DFT results

formula  space group  method  result
Ti₄AsSiN₂  P-6m2  DFT-r2SCAN  cell volume V (8 atoms) 100.8 Å³; volume per atom 12.60 Å³
barium cadmium vanadium oxide BaCdV₂O₆  Fm-3m  DFT-r2SCAN  unit cell volume 460.0 Å³; number of formula units Z 4